VNb₃O₄ [Pm3̄n, #223] by DFT (r2SCAN) -> formation energy per atom -2.22 eV per atom
MnLiOTe [Pmma, #51] by DFT (r2SCAN) -> formation energy per atom -1.40 eV per atom
Ti₃FeS₆ [R3̄, #148] by DFT (r2SCAN) -> formation energy per atom -1.40 eV per atom
In₃ScBN₅ [R3m, #160] by DFT (r2SCAN) -> formation energy per atom -0.27 eV per atom
MgUCl6 [C2/m] by r2SCAN+rVV10 -> formation energy per atom -2.16 eV per atom
ZnFe₄N [C2/c, #15] by DFT (r2SCAN) -> formation energy per atom 0.01 eV per atom
ilmenite-type VCuO₃ [R3̄, #148] by SCAN -> formation energy per atom -1.96 eV per atom
CaIn3 [Pm-3m] by DFT (PBEsol) -> formation energy per atom -0.37 eV per atom
AgLi₃Ru₂Sc₆ [I4mm, #107] by r2SCAN+rVV10 -> formation energy per atom -0.23 eV per atom
C14 Laves phase Fe₂Ta by PET-OMat (a learned potential that was trained on PBE), at its own relaxed structure and not DFT's -> formation energy per atom -0.21 eV per atom [experiment: formation enthalpy = -57.8 kJ/mol]
InGa6Sb5As2 [R3m] by PET-MAD-S 1.6 (machine-learned potential) -> formation energy per atom -0.28 eV per atom
Co₂TaYSb₂ [Pmn2₁, #31] by DFT (r2SCAN) -> formation energy per atom -0.54 eV per atom
BaMoF6 [P-1] by DFT (r2SCAN) -> formation energy per atom -3.34 eV per atom
Sr5MnN5 [C2/m] by DFT (r2SCAN) -> formation energy per atom -0.84 eV per atom
BiMg₃N [C2/m, #12] by DFT (r2SCAN) -> formation energy per atom -0.51 eV per atom
AlBa₂Ge₂ [Ibam, #72] by DFT (r2SCAN) -> formation energy per atom -0.59 eV per atom
LaAu2 [Imma] by PET-OMAD-S (machine-learned potential) (remark: doubtful: it relaxed to a cell whose proportions differ from the given one's by over 8%) -> formation energy per atom -0.82 eV per atom
Rb2LiTiSb2 [Ibam] by r2SCAN+rVV10 -> formation energy per atom -0.67 eV per atom
Mo₃O₄ [I4₁/amd, #141] by r2SCAN+U -> formation energy per atom -1.62 eV per atom
BiCuLi₂ [F4̄3m, #216] by DFT (r2SCAN) -> formation energy per atom -0.35 eV per atom
bismuth tantalate [Pnna, #52] by r2SCAN+rVV10, corrected for spin-orbit coupling -> formation energy per atom -2.40 eV per atom
Sn4Si [P-3] by DFT (r2SCAN) -> formation energy per atom 0.07 eV per atom
PtMoSi [Pnma, #62] by DFT (LDA) (remark: doubtful: it includes the strain energy of another functional's geometry) -> formation energy per atom -0.53 eV per atom
Cd₃ZnSr₂Ge₂Si₂ [C2, #5] by DFT (PBEsol) -> formation energy per atom -0.30 eV per atom